Calculated properties

When Sr4NiRu3O12 in Im-3m is calculated with r2SCAN+U, the ΔE_hull is 35 meV/atom, the density of states at the Fermi level is 0.33 per eV per atom, the band-structure Sommerfeld coefficient γ_band is 15.6 mJ/(mol K²) and the calculated density is 6.19 g/cc. When ZrMo2Fe9 in R-3m is calculated with r²SCAN, the ΔE_hull is 127 meV/atom, the cohesive energy (E_coh) is 4.84 eV/atom, the density of states at the Fermi level is 0.55 per eV per atom, the band-structure Sommerfeld coefficient γ_band is 15.4 mJ/(mol K²) and the calculated density is 8.18 g/cc.